formula  space group  theory  result
hexagonal Y2ScGa6  #191  DFT (r2SCAN)  field gradient Vzz (Y) 0.98 ×10²¹ V/m²; field gradient's asymmetry (Y) 0.00; field gradient Vzz (Sc) 0.58 ×10²¹ V/m²; field gradient's asymmetry (Sc) 0.00; quadrupole coupling size (Sc) 3.06 MHz; highest NQR line (Sc) 0.656 MHz
tetragonal CaY2Pd2  #127  DFT (r2SCAN)  field gradient Vzz (Pd) -4.63 ×10²¹ V/m²; field gradient's asymmetry (Pd) 0.33; quadrupole coupling size (Pd) 73.9 MHz; highest NQR line (Pd) 21.7 MHz
monoclinic Rb2ZnSbH  #11  r²SCAN+rVV10  field gradient Vzz (Zn) 14.7 ×10²¹ V/m²; field gradient's asymmetry (Zn) 0.01; quadrupole coupling size (Zn) 43.2 MHz; highest NQR line (Zn) 13.0 MHz; field gradient Vzz (Sb) 11.6 ×10²¹ V/m²; field gradient's asymmetry (Sb) 0.35
K2AuCl4  P4/mmm  r²SCAN+rVV10  field gradient Vzz (K) -0.086 ×10²¹ V/m²; field gradient's asymmetry (K) 0.62; quadrupole coupling size (K) 0.125 MHz; highest NQR line (K) 0.067 MHz; field gradient Vzz (Cl) 16.6 ×10²¹ V/m²; field gradient's asymmetry (Cl) 0.05
rhombohedral Pd2Te3  #167  r²SCAN+rVV10  field gradient Vzz (Pd) 0.44 ×10²¹ V/m²; field gradient's asymmetry (Pd) 0.00; quadrupole coupling size (Pd) 7.08 MHz; highest NQR line (Pd) 2.12 MHz; field gradient Vzz (Te) -28.1 ×10²¹ V/m²; field gradient's asymmetry (Te) 0.11
orthorhombic Rh4IrZn  #47  DFT (r2SCAN)  field gradient Vzz (Zn) 3.60 ×10²¹ V/m²; field gradient's asymmetry (Zn) 0.27; quadrupole coupling size (Zn) 10.6 MHz; highest NQR line (Zn) 3.14 MHz
AcBr3  P63/m  r²SCAN+rVV10  field gradient Vzz (Ac) -5.66 ×10²¹ V/m²; field gradient's asymmetry (Ac) 0.00; field gradient Vzz (Br) -7.47 ×10²¹ V/m²; field gradient's asymmetry (Br) 0.51; quadrupole coupling size (Br) 55.7 MHz; highest NQR line (Br) 29.1 MHz
orthorhombic La4Pd3Si  #25  DFT (r2SCAN)  field gradient Vzz (Si) -2.05 ×10²¹ V/m²; field gradient's asymmetry (Si) 0.48
monoclinic BaAgS5  #15  r²SCAN+rVV10  field gradient Vzz (Ag) -19.0 ×10²¹ V/m²; field gradient's asymmetry (Ag) 0.20; field gradient Vzz (Ba) -4.50 ×10²¹ V/m²; field gradient's asymmetry (Ba) 0.96; quadrupole coupling size (Ba) 25.7 MHz; highest NQR line (Ba) 14.7 MHz
NaCa2TcH6  Fm-3m  DFT (r2SCAN)  field gradient Vzz (Na) 0.00 ×10²¹ V/m²; field gradient Vzz (Ca) 0.00 ×10²¹ V/m²; field gradient Vzz (Tc) 0.00 ×10²¹ V/m²; field gradient Vzz (H) 1.19 ×10²¹ V/m²; field gradient's asymmetry (H) 0.00; quadrupole coupling size (H) 0.082 MHz
Sr2RhPtZn  Imm2  DFT (r2SCAN)  field gradient Vzz (Zn) 8.70 ×10²¹ V/m²; field gradient's asymmetry (Zn) 0.73; quadrupole coupling size (Zn) 25.7 MHz; highest NQR line (Zn) 7.10 MHz
monoclinic TiNb5C6  #12  DFT (r2SCAN)  field gradient Vzz (Ti) -0.08 ×10²¹ V/m²; field gradient's asymmetry (Ti) 0.23; quadrupole coupling size (Ti) 0.460 MHz; highest NQR line (Ti) 0.098 MHz